Computed values

1. Li₂BeCl₄ (space group I4̄2m): r2SCAN magnetic moment 0.00 μB/formula unit
2. TaMoCo₅Pt (space group P4/mmm): PBEsol (remark: another spin order may be lower) magnetic moment 1.33 μB/formula unit
3. V₂MoO₆ (space group P4₂/mnm): r2SCAN magnetic moment 2.00 μB/formula unit
4. rubidium(I) oxide (space group P2₁/c): r2SCAN magnetic moment 0.00 μB/formula unit
5. spinel manganese gallium oxide: BEEF-vdW (remark: not the ground state) magnetic moment 5.00 μB/formula unit
6. Y₂GaP₃ (space group P3m1): r2SCAN+rVV10 (remark: the magnetic order is undecided) magnetic moment 0.03 μB/formula unit
7. MgBeTe₂ (space group Pmn2₁): r2SCAN+rVV10 magnetic moment 0.00 μB/formula unit
8. bismuth antimonide (space group Cmc2₁): r2SCAN+D4 magnetic moment 0.00 μB/formula unit
9. Fe₂CoPdNi₄ (space group P4/mmm): HSE03 (remark: another spin order may be lower) magnetic moment 11.75 μB/formula unit
10. ZnNi₂F₉ (space group P1): r2SCAN+U magnetic moment 1.00 μB/formula unit
11. CaSb2O6 (space group P42/mnm): HSE06 magnetic moment 0.00 μB/formula unit
12. TiMoN₂ (space group R3̄m): r2SCAN magnetic moment 0.00 μB/formula unit